Q: What does r²SCAN+rVV10 give for BaGaAlSe4 [#125]?
A: The binding energy of a hydrogen-like donor is 75.3 meV, the orbital radius of a hydrogen-like donor is 11.5 Å and the static permittivity that screens a point charge is 8.5.

Task: estimate the r²SCAN+rVV10 result for Zn3TeSe2 [Cc].
Answer: binding energy of a hydrogen-like donor 17.7 meV, orbital radius of a hydrogen-like donor 41.3 Å and static permittivity that screens a point charge 9.8

Q: What does r²SCAN+rVV10 give for Ag2InGaTe2Se2 [C2]?
A: The binding energy of a hydrogen-like donor is 7.9 meV, the orbital radius of a hydrogen-like donor is 77.8 Å and the static permittivity that screens a point charge is 11.6.